Simulation summary

Crystal	Space group	Theory	Remark	Result
AlRuLa2O6	Fm-3m	DFT-LDA	doubtful	cell volume (40 atoms) 444.2 Å³; volume per atom 11.10 Å³
Ru2SrO8	I-4	r²SCAN	-	unit cell volume (Z = 2) 357.1 Å³
HgCs4TeF4	P3m1	rev-vdW-DF2	-	volume of the conventional unit cell 1167 Å³; number of atoms in the cell 40; volume per atom 29.17 Å³
AlSr2NaP3	C2/m	r2SCAN+rVV10	-	unit cell volume (Z = 8) 1326 Å³
Ni2NbTaSi4	P4mm	GGA-PBEsol	-	cell volume V 108.0 Å³; number of formula units Z 1
Cu2NiCo2	Immm	EAM (force field)	-	cell volume V (10 atoms) 113.4 Å³
zinc blende GaP	F-43m	GFN1-xTB (tight binding)	-	unit-cell volume (Z = 4) 180.2 Å³
SrLaF5	C2/c	HSE	-	unit cell volume 429.5 Å³; number of atoms in the cell 28
MnCuKF7	Imma	r2SCAN+U	-	volume of the unit cell 562.0 Å³; number of atoms in the cell 40; volume per atom 14.05 Å³
Hg2TeS	P-4m2	Stillinger-Weber (force field)	-	volume of the unit cell 116.3 Å³; number of formula units Z 1; volume per atom 29.09 Å³
AlGa5P4As2	Cm	r²SCAN	-	cell volume V (Z = 2) 506.2 Å³; volume per atom 21.09 Å³
rock salt NaCl	-	r²SCAN	-	unit cell volume (Z = 4) 174.3 Å³
Zn2Hg2Cd3Se7	R3m	Stillinger-Weber (force field)	-	unit-cell volume (hexagonal axes) 1103 Å³; number of formula units Z 3
Pd7Mg3As4	C2/m	r²SCAN	-	conventional cell volume (Z = 2) 465.4 Å³
VKCs2Br6	Fm-3m	TM	-	cell volume (Z = 4) 1391 Å³
Rh6TaZr5	C2/m	r²SCAN	-	unit cell volume 427.7 Å³; number of formula units Z 2
Ge4C	I-4m2	GGA-PBEsol	-	unit cell volume 357.7 Å³; number of atoms in the cell 20
Sn4CuBiTe6	P63	r²SCAN	-	cell volume V (Z = 2) 829.7 Å³
Nb5Se8	C2/m	r2SCAN+rVV10	-	cell volume V (26 atoms) 540.5 Å³; volume per atom 20.79 Å³
K2CO3	P63/mmc	SevenNet-0+D3(BJ) (machine-learned potential)	-	unit-cell volume 198.2 Å³; number of atoms in the cell 12
NbRb2F4	Fmmm	GGA-PBEsol	doubtful: it relaxed to a cell whose proportions differ from the given one's by over 8%	unit-cell volume 505.1 Å³; number of atoms in the cell 28
body-centered cubic Nb	-	revTPSS	-	unit cell volume (2 atoms) 35.46 Å³
AuNb2C	P63/mmc	DFT-LDA	-	cell volume V 114.4 Å³; number of formula units Z 2
Al2ZnS4	I-4	r²SCAN	-	unit-cell volume (Z = 2) 292.2 Å³; volume per atom 20.87 Å³